DFT results

TlAsTe2 [R3m] by r2SCAN+rVV10 -> electron effective mass m<sub>n</sub>* (density of states) 0.69 m_0, effective density of states in the conduction band at 300 K 1.4e+19 cm^-3, energy offset of the second conduction band from the first 2.50 eV, hole effective mass m<sub>p</sub>* 0.47 m_0, valence-band density-of-states effective mass 0.69 m_0, effective density of states in the valence band at 300 K 1.4e+19 cm^-3
Rb2LiGdF6 [Fm-3m] by r2SCAN -> electron effective mass m<sub>n</sub>* (density of states) 36 m_0, effective density of states in the conduction band at 300 K 5.3e+21 cm^-3, separation between the lowest conduction band and the next one of the same spin 0.15 eV, energy distance to the bottom of the conduction band of opposite spin 0.91 eV, hole effective mass m<sub>p</sub>* 8.8 m_0, valence-band density-of-states effective mass 21 m_0